Calculated properties

[DFT-PBEsol] OsBiSe [P21/c]: unit cell volume = 252.0 Å³, number of atoms in the cell = 12, volume per atom = 21.00 Å³
[r2SCAN+rVV10] tetragonal Y2CuSb4 [P-4m2]: unit cell volume (7 atoms) = 174.9 Å³